Simulation summary

Calculations on ZrAgIn (space group P6₃/mmc, hexagonal) with DFT (r2SCAN) yield a permittivity at 633 nm (ε1) of -2.4 and a permittivity at 633 nm (ε2) of 16.